* Pr3TiSb5 (space group P63/mcm): r²SCAN+rVV10 Pr 5d PDOS per atom integrated over occupied states 2.2, Ti 3d PDOS per atom integrated over occupied states 2.9, occupied Ti 3d band center relative to the Fermi level -1.94 eV, Sb 5s PDOS per atom integrated over occupied states 1.6, occupied Sb 5s band center relative to the Fermi level -9.38 eV, Sb 5p PDOS per atom integrated over occupied states 3.6
* La₂Ir₄SnSb₃ (space group P-4m2, No. 115): r²SCAN La 5d PDOS per atom integrated over occupied states 2.2, occupied La 5d band center relative to the Fermi level -2.65 eV, La 4f PDOS per atom integrated over occupied states 0.2, occupied La 4f band center relative to the Fermi level -1.91 eV, Ir 5d PDOS per atom integrated over occupied states 8.2, occupied Ir 5d band center relative to the Fermi level -2.97 eV
* Na3YF7 (space group Cm): r²SCAN Y 4d PDOS per atom integrated over occupied states 1.0, occupied Y 4d band center relative to the Fermi level -2.48 eV, F 2p PDOS per atom integrated over occupied states 5.6, occupied F 2p band center relative to the Fermi level -1.83 eV
* NaTl₂CuTe₂ (space group Ibam, No. 72): r²SCAN+rVV10 Tl 6s PDOS per atom integrated over occupied states 1.9, thallium 6s band centre (filled states only, valence band top at zero) -5.20 eV, Tl 6p PDOS per atom integrated over occupied states 1.2, Cu 3d PDOS per atom integrated over occupied states 9.8, copper 3d band centre (filled states only, valence band top at zero) -1.81 eV, Te 5s PDOS per atom integrated over occupied states 1.8
* BaMoO3(SeO3) (space group P21/c): r²SCAN Ba 5p PDOS per atom integrated over occupied states 5.9, barium 5p band centre (filled states only, valence band top at zero) -10.38 eV, Mo 4d PDOS per atom integrated over occupied states 3.4, molybdenum 4d band centre (filled states only, valence band top at zero) -3.89 eV, Se 4p PDOS per atom integrated over occupied states 2.1, selenium 4p band centre (filled states only, valence band top at zero) -4.65 eV
* Mn₅Ga₂B₂ (space group Cmce, No. 64): r²SCAN Mn 3d PDOS per atom integrated over occupied states 5.7, occupied Mn 3d band center relative to the Fermi level -2.71 eV, Ga 4s PDOS per atom integrated over occupied states 1.2, occupied Ga 4s band center relative to the Fermi level -7.00 eV, Ga 4p PDOS per atom integrated over occupied states 2.4, occupied Ga 4p band center relative to the Fermi level -3.80 eV
* HfIr₄Zn₂Ga (space group P4/mmm, No. 123): r²SCAN Ga 4s PDOS per atom integrated over occupied states 1.2, occupied Ga 4s band center relative to the Fermi level -8.03 eV, Ga 4p PDOS per atom integrated over occupied states 2.6, occupied Ga 4p band center relative to the Fermi level -4.63 eV
* CoIrPt14 (space group Amm2): r²SCAN Co 3d PDOS per atom integrated over occupied states 7.5, occupied Co 3d band center relative to the Fermi level -3.03 eV, Ir 5d PDOS per atom integrated over occupied states 7.9, occupied Ir 5d band center relative to the Fermi level -3.30 eV, Pt 5d PDOS per atom integrated over occupied states 8.9, occupied Pt 5d band center relative to the Fermi level -3.50 eV
* KYbW (space group C2/c, No. 15): r²SCAN K 3p PDOS per atom integrated over occupied states 6.0, potassium 3p band centre (filled states only, valence band top at zero) -11.14 eV, Yb 5d PDOS per atom integrated over occupied states 1.1, ytterbium 5d band centre (filled states only, valence band top at zero) -3.06 eV, Yb 4f PDOS per atom integrated over occupied states 13, ytterbium 4f band centre (filled states only, valence band top at zero) -1.28 eV
* MgRhGe (space group Pnma, No. 62): r²SCAN Rh 4d PDOS per atom integrated over occupied states 8.5, occupied Rh 4d band center relative to the Fermi level -2.87 eV, Ge 4s PDOS per atom integrated over occupied states 1.5, occupied Ge 4s band center relative to the Fermi level -9.35 eV, Ge 4p PDOS per atom integrated over occupied states 3.3, occupied Ge 4p band center relative to the Fermi level -3.71 eV
* La₂Ru₃Ge₅ (space group Ibam, No. 72): r²SCAN La 5d PDOS per atom integrated over occupied states 2.2, occupied La 5d band center relative to the Fermi level -2.79 eV, La 4f PDOS per atom integrated over occupied states 0.2, occupied La 4f band center relative to the Fermi level -1.83 eV, Ru 4d PDOS per atom integrated over occupied states 7.4, occupied Ru 4d band center relative to the Fermi level -2.26 eV
* Pd₃Pt₃In₂ (space group Pmmm, No. 47): r²SCAN In 5p PDOS per atom integrated over occupied states 2.0, occupied In 5p band center relative to the Fermi level -4.14 eV
* Sr2Ir4AlGe3 (space group P-4m2): r²SCAN Ge 4p PDOS per atom integrated over occupied states 2.9, occupied Ge 4p band center relative to the Fermi level -4.02 eV
* Sr₆IrAu₃ (space group P2₁/c, No. 14): r²SCAN Ir 5d PDOS per atom integrated over occupied states 9.0, occupied Ir 5d band center relative to the Fermi level -1.66 eV, Au 5d PDOS per atom integrated over occupied states 9.9, occupied Au 5d band center relative to the Fermi level -4.52 eV
* K3PaSn2O6 (space group P-3m1): r²SCAN Sn 5s PDOS per atom integrated over occupied states 1.4, tin 5s band centre (filled states only, valence band top at zero) -4.58 eV, Sn 5p PDOS per atom integrated over occupied states 1.4, tin 5p band centre (filled states only, valence band top at zero) -2.49 eV, O 2p PDOS per atom integrated over occupied states 4.9, oxygen 2p band centre (filled states only, valence band top at zero) -2.58 eV
* LaRh₂SnGe (space group P4/nmm, No. 129): r²SCAN La 5d PDOS per atom integrated over occupied states 2.0, occupied La 5d band center relative to the Fermi level -2.57 eV, La 4f PDOS per atom integrated over occupied states 0.2, occupied La 4f band center relative to the Fermi level -1.82 eV, Rh 4d PDOS per atom integrated over occupied states 8.4, occupied Rh 4d band center relative to the Fermi level -2.64 eV
* Sc₂TaRu₅Si₂ (space group P4/mbm, No. 127): r²SCAN Sc 3d PDOS per atom integrated over occupied states 1.7, occupied Sc 3d band center relative to the Fermi level -1.95 eV, Ta 5d PDOS per atom integrated over occupied states 3.7, occupied Ta 5d band center relative to the Fermi level -2.76 eV, Ru 4d PDOS per atom integrated over occupied states 7.5, occupied Ru 4d band center relative to the Fermi level -2.44 eV
* Fr₂Ti₂O₅ (space group C2/m, No. 12): r²SCAN+U Ti 3d PDOS per atom integrated over occupied states 2.0, titanium 3d band centre (filled states only, valence band top at zero) -2.13 eV, O 2p PDOS per atom integrated over occupied states 5.0, oxygen 2p band centre (filled states only, valence band top at zero) -1.47 eV
* Sc₂Mg₃Pd₄ (space group P-3m1, No. 164): r²SCAN Sc 3d PDOS per atom integrated over occupied states 1.8, occupied Sc 3d band center relative to the Fermi level -2.44 eV, Pd 4d PDOS per atom integrated over occupied states 9.4, occupied Pd 4d band center relative to the Fermi level -3.50 eV
* Mg2IrSi2 (space group P4/mbm): r²SCAN Ir 5d PDOS per atom integrated over occupied states 8.3, occupied Ir 5d band center relative to the Fermi level -2.96 eV, Si 3p PDOS per atom integrated over occupied states 3.5, occupied Si 3p band center relative to the Fermi level -3.62 eV
* NiSbF₅ (space group P-1, No. 2): r²SCAN+U Ni 3d PDOS per atom integrated over occupied states 8.1, nickel 3d band centre (filled states only, valence band top at zero) -1.98 eV, Sb 5s PDOS per atom integrated over occupied states 1.7, antimony 5s band centre (filled states only, valence band top at zero) -5.26 eV, Sb 5p PDOS per atom integrated over occupied states 1.1, antimony 5p band centre (filled states only, valence band top at zero) -3.93 eV
* HfTiMnCo (space group P4mm, No. 99): r²SCAN Hf 5d PDOS per atom integrated over occupied states 3.2, occupied Hf 5d band center relative to the Fermi level -2.37 eV, Ti 3d PDOS per atom integrated over occupied states 2.9, occupied Ti 3d band center relative to the Fermi level -1.87 eV, Mn 3d PDOS per atom integrated over occupied states 6.0, occupied Mn 3d band center relative to the Fermi level -1.26 eV
* lead manganite (space group Pm-3m, No. 221): r²SCAN+U O 2p PDOS per atom integrated over occupied states 4.9, occupied O 2p band center relative to the Fermi level -2.97 eV
* SrMg₃In (space group P2₁/m, No. 11): r²SCAN In 5s PDOS per atom integrated over occupied states 1.7, occupied In 5s band center relative to the Fermi level -5.67 eV, In 5p PDOS per atom integrated over occupied states 3.9, occupied In 5p band center relative to the Fermi level -1.90 eV
* K₈CaPo₆ (space group I-42m, No. 121): r²SCAN+rVV10 K 3p PDOS per atom integrated over occupied states 6.0, occupied K 3p band center relative to the Fermi level -13.84 eV, Po 6p PDOS per atom integrated over occupied states 5.1, occupied Po 6p band center relative to the Fermi level -0.73 eV
* Ca₃Fe₄Si₄ (space group I-43m, No. 217): r²SCAN Fe 3d PDOS per atom integrated over occupied states 6.8, occupied Fe 3d band center relative to the Fermi level -2.74 eV, Si 3p PDOS per atom integrated over occupied states 3.6, occupied Si 3p band center relative to the Fermi level -2.78 eV
* LiFeV(PO₄)₂F₂ (space group P1, No. 1): r²SCAN+U Fe 3d PDOS per atom integrated over occupied states 5.6, iron 3d band centre (filled states only, valence band top at zero) -6.23 eV, V 3d PDOS per atom integrated over occupied states 2.9, vanadium 3d band centre (filled states only, valence band top at zero) -3.46 eV, P 3p PDOS per atom integrated over occupied states 1.0, phosphorus 3p band centre (filled states only, valence band top at zero) -5.55 eV
* C₂₀H₃₂Cl₂MnN₄O₁₂ (space group P-1, No. 2): r²SCAN+rVV10 N 2p PDOS per atom integrated over occupied states 2.1, nitrogen 2p band centre (filled states only, valence band top at zero) -7.92 eV, H 1s PDOS per atom integrated over occupied states 0.5, hydrogen 1s band centre (filled states only, valence band top at zero) -7.92 eV, Mn 3d PDOS per atom integrated over occupied states 5.2, manganese 3d band centre (filled states only, valence band top at zero) -1.55 eV
* NaPuGe₂Br₈ (space group P-1, No. 2): r²SCAN+U Br 4p PDOS per atom integrated over occupied states 5.3, bromine 4p band centre (filled states only, valence band top at zero) -1.97 eV
* CaLa₂Co₄Ga₂ (space group C2/m, No. 12): r²SCAN Ga 4s PDOS per atom integrated over occupied states 1.3, occupied Ga 4s band center relative to the Fermi level -6.84 eV, Ga 4p PDOS per atom integrated over occupied states 2.7, occupied Ga 4p band center relative to the Fermi level -2.51 eV
* AgIn₂SbTe₂ (space group Cmc2₁, No. 36): r²SCAN+rVV10 Ag 4d PDOS per atom integrated over occupied states 9.9, silver 4d band centre (filled states only, valence band top at zero) -4.31 eV, In 5s PDOS per atom integrated over occupied states 1.2, indium 5s band centre (filled states only, valence band top at zero) -6.19 eV, In 5p PDOS per atom integrated over occupied states 1.7, Sb 5s PDOS per atom integrated over occupied states 1.6
* Rb2TlInO4 (space group P2/m): r²SCAN In 5s PDOS per atom integrated over occupied states 0.6, indium 5s band centre (filled states only, valence band top at zero) -4.08 eV, In 5p PDOS per atom integrated over occupied states 0.8, indium 5p band centre (filled states only, valence band top at zero) -2.38 eV, O 2p PDOS per atom integrated over occupied states 5.0, oxygen 2p band centre (filled states only, valence band top at zero) -1.51 eV